Calculated properties

- Mo$_5$WSi$_2$ (P-4m2, tetragonal): MS2 N(E) within ~0.4 eV of E$_F$ 0.462 states/eV per atom, Mo$_3$Si–W$_3$Si mixing energy (Pm-3n endmembers as reference) 2.028 meV/atom